compound  symmetry  theory  result
Rb2SnI2Cl2  I4/mmm  r2SCAN+rVV10  mean Bader basin volume (Rb) 31.1 Å³; mean Bader basin volume (Sn) 21.5 Å³; mean Bader basin volume (I) 60.9 Å³; mean Bader basin volume (Cl) 32.9 Å³
Li3BiBr6  C2  r2SCAN+rVV10  mean Bader basin volume (Li) 3.9 Å³; mean Bader basin volume (Bi) 21.4 Å³; mean Bader basin volume (Br) 37.9 Å³
Sr-Ca-La compound Sr4Ca5La  P4/mmm  r2SCAN  mean Bader basin volume (Sr) 35.7 Å³; mean Bader basin volume (Ca) 52.9 Å³; mean Bader basin volume (La) 71.8 Å³
potassium lanthanum praseodymium oxide (K3La2PrO6)  C2/m  r2SCAN  mean Bader basin volume (K) 20.0 Å³; mean Bader basin volume (La) 19.4 Å³; mean Bader basin volume (Pr) 18.2 Å³; mean Bader basin volume (O) 17.4 Å³
Ag-Zn-Al compound Ag12Zn3Al  P4/mmm  r2SCAN  mean Bader basin volume (Ag) 17.6 Å³; mean Bader basin volume (Zn) 13.8 Å³; mean Bader basin volume (Al) 11.9 Å³
chalcopyrite NaPN2  -  r2SCAN  mean Bader basin volume (Na) 7.9 Å³; mean Bader basin volume (P) 3.5 Å³; mean Bader basin volume (N) 15.8 Å³
lanthanum copper tin sulfide (LaCuSnS3)  P2_1/m  r2SCAN  mean Bader basin volume (La) 21.3 Å³; mean Bader basin volume (Cu) 13.1 Å³; mean Bader basin volume (Sn) 22.7 Å³; mean Bader basin volume (S) 28.1 Å³
strontium nickel silicide (SrNi6Si4)  P-6m2  r2SCAN  mean Bader basin volume (Sr) 15.2 Å³; mean Bader basin volume (Ni) 12.4 Å³; mean Bader basin volume (Si) 13.1 Å³